[MVS] VMoSe2Te2 (P3m1) (remark: another spin order may be lower): total spin moment per formula unit = 1.00 μB
[MS-B86bl] Gd2AgZn (#123) (remark: another spin order may be lower): total spin moment per formula unit = 14.98 μB
[r2SCAN+rVV10] Fe2PtPd (#123): total spin moment per formula unit = 7.08 μB
[r2SCAN+D4] inverse spinel CuFe2O4 (Imma): total spin moment per formula unit = 1.00 μB